DFT results

KAgPu2Cl8 (P2/m) by r2SCAN+U → magnitude of ms(Pu) with SOC 4.53 Bohr magnetons
SrCeO2I (Cmcm) by r2SCAN+U → magnitude of ms(Ce) with SOC 0.91 Bohr magnetons, total spin magnetization with SOC 0.99 μB per formula unit
La8FeSn2 (C2/m) by r2SCAN meta-GGA → magnitude of ms(Fe) with SOC 1.56 Bohr magnetons, total spin magnetization with SOC 1.58 μB per formula unit
Na3Sr2EuBiSb2 (Amm2) by r2SCAN+rVV10 → magnitude of ms(Eu) with SOC 6.93 Bohr magnetons, total spin magnetization with SOC 6.98 μB per formula unit
Hf2MnFeIr2Al2 (P-4m2) by r2SCAN meta-GGA → magnitude of ms(Mn) with SOC 3.70 Bohr magnetons, magnitude of ms(Fe) with SOC 2.04 Bohr magnetons, total spin magnetization with SOC 2.08 μB per formula unit
K3NaNp3Se8 (R-3m) by r2SCAN+rVV10 → magnitude of ms(Np) with SOC 2.88 Bohr magnetons, total spin magnetization with SOC 2.88 μB per formula unit
MnPtZn2 (Fm-3m) by r2SCAN meta-GGA → magnitude of ms(Mn) with SOC 3.91 Bohr magnetons, total spin magnetization with SOC 3.89 μB per formula unit
TaFeSi (Pnma) by r2SCAN meta-GGA → magnitude of ms(Fe) with SOC 2.18 Bohr magnetons
Cs2NaPuCl6 (I4/m) by r2SCAN+U → magnitude of ms(Pu) with SOC 4.55 Bohr magnetons, total spin magnetization with SOC 4.86 μB per formula unit
EuTa2N4 (Cmcm) by r2SCAN meta-GGA → magnitude of ms(Eu) with SOC 6.35 Bohr magnetons
CsCo2PaO6 (Cmcm) by r2SCAN+U → magnitude of ms(Co) with SOC 2.76 Bohr magnetons, magnitude of ms(O) with SOC 0.23 Bohr magnetons
Zr2AuZn3 (Fmmm) by r2SCAN meta-GGA → magnitude of ms(Zr) with SOC 0.25 Bohr magnetons
Na3Sc2PuSe6 (C2/m) by r2SCAN meta-GGA → magnitude of ms(Pu) with SOC 4.62 Bohr magnetons, total spin magnetization with SOC 4.86 μB per formula unit
EuMnOsP2 (I-4m2) by r2SCAN meta-GGA → magnitude of ms(Eu) with SOC 6.76 Bohr magnetons, magnitude of ms(Mn) with SOC 2.85 Bohr magnetons
BiPaV2O8 (I-4m2) by r2SCAN meta-GGA → magnitude of ms(Pa) with SOC 0.19 Bohr magnetons, total spin magnetization with SOC 1.95 μB per formula unit
FrGdW2O8 (C2/c) by r2SCAN+U → magnitude of ms(Gd) with SOC 6.85 Bohr magnetons